{"formula": "Zn6Sr4F19", "sg": "No. 197", "xc": "DFT-r2SCAN", "principal EFG component Vzz at the Sr site [×10²¹ V/m²]": 0.34, "quadrupole asymmetry parameter for strontium": 0.00, "magnitude of CQ(Sr) [MHz]": 2.51, "max. NQR freq. (Sr) [MHz]": 0.419, "principal EFG component Vzz at the Zn site [×10²¹ V/m²]": 3.55, "quadrupole asymmetry parameter for zinc": 0.58}
{"formula": "BaPd", "sg": "R-3m", "xc": "PET-OMat-S (machine-learned potential)", "frequency of the lowest Γ-point optical mode (negative values denote imaginary frequencies) [cm⁻¹]": 48.06}
{"formula": "In2Rh2Mg", "sg": "No. 127", "xc": "DFT-r2SCAN", "principal EFG component Vzz at the Mg site [×10²¹ V/m²]": 2.67, "quadrupole asymmetry parameter for magnesium": 0.00, "magnitude of CQ(Mg) [MHz]": 12.8, "max. NQR freq. (Mg) [MHz]": 3.85, "principal EFG component Vzz at the Rh site [×10²¹ V/m²]": 1.84, "quadrupole asymmetry parameter for rhodium": 0.88}
{"formula": "rock-salt YbS", "sg": "Fm-3m", "xc": "HSE06+D3", "high-frequency dielectric constant": 7.24}